## ZrSi2-type HfGe₂(010)/orthorhombic Sr₃Sn₂O₇(100) interface
r²SCAN+rVV10 results
remark: this method failed a lab check: work of separation
work per unit area to separate the interface into two free surfaces: 1.02 J m⁻²

## F-43m CdS(110) on R-3c AlF3(10-14)
r²SCAN+rVV10 results
work per unit area to separate the interface into two free surfaces: 0.68 J m⁻²
shortest interatomic distance across the interface: 2.23 Å
interface dipole potential step ΔV: -1.97 eV

## Sn(100)/YVO₄(100) interface
r²SCAN+rVV10 results
remark: this method failed a lab check: a work of adhesion's change between two substrates
reversible work per unit area to separate the interface into two free surfaces: 0.48 J m⁻²
work of adhesion (limited to the metal's work of cohesion): 0.48 J m⁻²
contact angle θ: 101 deg

## orthorhombic Ba₂ZnAs₂(010)/monoclinic LuNbO₄(110) interface
r²SCAN+rVV10 results
work per unit area to separate the interface into two free surfaces: 1.09 J m⁻²
shortest interatomic distance across the interface: 2.55 Å
interface dipole potential step ΔV: -0.02 eV

## chalcopyrite MgGeAs₂(110)/cubic GaAs(110) interface
r²SCAN+rVV10 results
work per unit area to separate the interface into two free surfaces: 1.57 J m⁻²
shortest interatomic distance across the interface: 2.41 Å
interface dipole potential step ΔV: -0.244 eV

## cubic Li₂S(110)/orthorhombic CsPbBr₃(010) interface, fit 2
r²SCAN+rVV10 results
work per unit area to separate the interface into two free surfaces: 0.654 J m⁻²
shortest interatomic distance across the interface: 2.46 Å
interface dipole potential step ΔV: -0.667 eV

## trigonal Se(101̄0)/orthorhombic Sr₂PdO₃(001) interface
r²SCAN+rVV10 results
work per unit area to separate the interface into two free surfaces: 0.39 J m⁻²
shortest interatomic distance across the interface: 2.58 Å
interface dipole potential step ΔV: 1.00 eV

## cubic NaBr(110)/orthorhombic LaScO₃(001) interface
r²SCAN+rVV10 results
work per unit area to separate the interface into two free surfaces: 0.921 J m⁻²
shortest interatomic distance across the interface: 2.18 Å
interface dipole potential step ΔV: -0.940 eV

## TaNiTe₅ homobilayer
r²SCAN+rVV10 results
remark: this method failed a lab check: work of separation
energy per unit area required to separate the layers: 0.35 J m⁻²

## TaN(101̄1) [P6̄2m]/monoclinic Hf₂Te(001) interface
r²SCAN+rVV10 results
work per unit area to separate the interface into two free surfaces: 1.81 J m⁻²
shortest interatomic distance across the interface: 2.18 Å
ΔΦ (TaN relative to Hf₂Te): 0.610 eV

## tetragonal AgAlS₂(101)/rhombohedral GeTe(112̄0) interface
r²SCAN+rVV10 results
work per unit area to separate the interface into two free surfaces: 0.67 J m⁻²
shortest interatomic distance across the interface: 2.42 Å
interface dipole potential step ΔV: 0.30 eV

## Pb(111)/MgSiN₂(010) interface
r²SCAN+rVV10 results
remark: this method failed its lab check
reversible work per unit area to separate the interface into two free surfaces: 0.54 J m⁻²
work of adhesion (limited to the metal's work of cohesion): 0.54 J m⁻²
contact angle θ: 81 deg

## double perovskite Ca₃WO₆(101̄)/tetragonal AlInAs₂(112) [zincblende (110)] interface
r²SCAN+rVV10 results
work per unit area to separate the interface into two free surfaces: 1.59 J m⁻²
shortest interatomic distance across the interface: 1.76 Å
interface dipole potential step ΔV: -1.39 eV

## cubic MgAl₂O₄(110)/orthorhombic Sb₂S₃(100) interface
r²SCAN+rVV10 results
work per unit area to separate the interface into two free surfaces: 0.661 J m⁻²
shortest interatomic distance across the interface: 2.01 Å
interface dipole potential step ΔV: 0.288 eV

## scheelite-type HfGeO₄(001)/rhombohedral MgCO₃(101̄4) interface
r²SCAN+rVV10 results
work per unit area to separate the interface into two free surfaces: 0.37 J m⁻²
shortest interatomic distance across the interface: 2.15 Å
interface dipole potential step ΔV: 0.12 eV

## Ir(001)/ZrSiO₄(100) interface
r²SCAN+rVV10 results
remark: this method failed a lab check: a work of adhesion's change between two substrates
reversible work per unit area to separate the interface into two free surfaces: 1.27 J m⁻²
work of adhesion (limited to the metal's work of cohesion): 1.27 J m⁻²
contact angle θ: 130 deg

## hexagonal Mg(0001)/bcc W(110) interface
r²SCAN+rVV10 results
work per unit area to separate the interface into two free surfaces: 2.71 J m⁻²
shortest interatomic distance across the interface: 2.73 Å
ΔΦ (Mg relative to W): -1.14 eV

## Re(0001) on ZrSiO4(100) (zircon structure)
r²SCAN+rVV10 results
remark: this method failed a lab check: a work of adhesion's change between two substrates
reversible work per unit area to separate the interface into two free surfaces: 1.13 J m⁻²
work of adhesion (limited to the metal's work of cohesion): 1.13 J m⁻²
contact angle θ: 130 deg

## rhombohedral InF₃(0001)/orthorhombic YAlO₃(110) interface
r²SCAN+rVV10 results
work per unit area to separate the interface into two free surfaces: 1.85 J m⁻²
shortest interatomic distance across the interface: 1.82 Å
interface dipole potential step ΔV: 0.60 eV

## orthorhombic BaI₂(101)/rhombohedral Ge₄As₂Te₇(0001) interface
r²SCAN+rVV10 results
work per unit area to separate the interface into two free surfaces: 0.24 J m⁻²
shortest interatomic distance across the interface: 3.48 Å
interface dipole potential step ΔV: 0.56 eV

## orthorhombic PtGe₂(010)/rhombohedral Pt₂Te₃(0001) interface
r²SCAN+rVV10 results
work per unit area to separate the interface into two free surfaces: 0.82 J m⁻²
shortest interatomic distance across the interface: 2.71 Å
ΔΦ (PtGe₂ relative to Pt₂Te₃): 0.09 eV

## Fd-3m HfMo2(100) on Fm-3m Al(100)
r²SCAN+rVV10 results
work per unit area to separate the interface into two free surfaces: 4.15 J m⁻²
shortest interatomic distance across the interface: 2.57 Å
ΔΦ (HfMo₂ relative to Al): -0.527 eV

## tetragonal BiOBr(001)/orthorhombic Sr₂Ta₂O₇(010) interface
r²SCAN+rVV10 results
work per unit area to separate the interface into two free surfaces: 0.360 J m⁻²
shortest interatomic distance across the interface: 3.21 Å
interface dipole potential step ΔV: -0.144 eV

## triclinic Nb₂Se₉(001)/orthorhombic K₂PtS₂(001) interface
r²SCAN+rVV10 results
work per unit area to separate the interface into two free surfaces: 0.534 J m⁻²
shortest interatomic distance across the interface: 3.23 Å
interface dipole potential step ΔV: 3.25 eV